Computed values

Within DFT-PBEsol, Na2HgSe2 in I4/mmm (+1.6% (001) biaxial strain) is found to have a volume of 29.9 Å³ per atom.
Ca2Mn9O13 in P-1 was studied in r2SCAN+U, where its elastic constant (C11) equals 225 GPa, its elastic constant (C12) equals 88.4 GPa, its elastic constant (C13) equals 84.6 GPa, its elastic constant (C22) equals 240 GPa, its elastic constant (C23) equals 104 GPa and its elastic constant (C33) equals 187 GPa.
Within DFT-r2SCAN, K2AuOH in P21/m is found to have an electrons per atom (filled shells, K 3p) of 6.0, a band centre from the valence band top (filled shells, K 3p) of -12.60 eV, an electrons per atom (filled shells, Au 5d) of 9.9, a band centre from the valence band top (filled shells, Au 5d) of -1.56 eV, an electrons per atom (filled shells, O 2p) of 5.2 and a band centre from the valence band top (filled shells, O 2p) of -1.81 eV.
Within r2SCAN+rVV10, Y2SiCl2 in P-3m1 (T = 600 K) is found to have a median speed (heat carriers along the worst direction) of 1.1 km/s and a median lifetime (heat carriers along the worst direction) of 20 ps.
Within DFT-r2SCAN, monoclinic TbO(OH) is found to have an electron Frohlich coupling of 2.61, an electron polaron binding of 152 meV, an electron polaron mass of 0.79 m_e, a hole Frohlich coupling of 5.24, a hole polaron binding of 320 meV and a mean longitudinal polar phonon of 56 meV.
Within DFT-HSE06, CaY2Pt3 in P4/mmm is found to have a calculated band gap of 0.00 eV.
Within DFT-r2SCAN, the (01-15) surface of Fe2Co2Al in R-3m is found to have a surface energy of 2.40 J/m².
Within DFT-r2SCAN, RhMnNi2Se8 in C2/m (at 2 GPa) (remark: not the ground state) is found to have a density of states within about 0.4 eV of the Fermi level of 0.354 states/eV per atom, a spin polarisation near the Fermi level of 6.63 % and a largest spin moment on one atom of 3.276 μB.
The (100) surface of Fe7Ir in I4/mmm (10.1 Å film) was studied in DFT-PBEsol, where its work function equals 4.99 eV.
Within DFT-r2SCAN, the (100) surface of MnCo in Pm-3m is found to have a surface energy of 2.32 J/m².
Within r2SCAN with HSE06 band edges, F substituting for O in ordered Mg0.75Zn0.25O in P-43m (in the growth environment that most promotes this defect) (remark: further charges may be stable) is found to have a formation energy with Fermi level in mid gap of -0.25 eV.
Ba4ZrO6 in R-3c was studied in DFT-r2SCAN, where its electron density of states mass equals 7.8 m_e, its effective density of conduction states at 300 K equals 5.5e+20 per cm³, its distance to the next conduction band equals 0.07 eV, its hole mass equals 1.6 m_e, its hole density of states mass equals 1.6 m_e and its effective density of valence states at 300 K equals 5.1e+19 per cm³.
Within DFT-PBEsol, Ga5Sn2 in C2/m is found to have a density of 6.771 g/cm³, a mean distance to the nearest neighbour of 2.811 Å, a lattice constant a of 8.810 Å, a lattice constant b of 4.996 Å, a lattice constant c of 6.650 Å and a β of the conventional cell of 100.9 °.
Within r2SCAN+rVV10, Na3NbO4 in P2/c is found to have a calculated band gap of 4.46 eV.
Within DFT-r2SCAN, PuAmO3 in Pnma is found to have a calculated band gap of 0.12 eV.
VW4Mo4 in Fmmm was studied in DFT-r2SCAN (remark: metallic, and in good metals electrons carry most of the heat), where its bulk over shear modulus equals 2.10, its longitudinal sound speed equals 5.80 km/s, its transverse sound speed equals 3.13 km/s, its mean sound speed equals 3.49 km/s, its Debye temperature equals 417 K and its minimum lattice thermal conductivity equals 1.1 W/(m K).